First-principles data

evGW0@r2SCAN run on Ca5O4Se in C2/m finished: computed E_gap = 3.66 eV
r2SCAN+rVV10 run on LiCdIn2Br5 in Cmc21 finished: computed E_gap = 1.91 eV
hybrid DFT (HSE06) run on Ti3CN2 in Immm finished: computed E_gap = 0.00 eV
hybrid DFT (HSE06) run on NaTl2TiBr6 in P-1 finished: computed E_gap = 2.40 eV